Calculated properties

We ran a learned potential, at 300 K with vibrations, on a structure that the potential relaxed and DFT didn't on Y8CP6 (Fm-3m) and found that its volume at 300 K with vibrations by a learned potential is 23.28 Å³ per atom.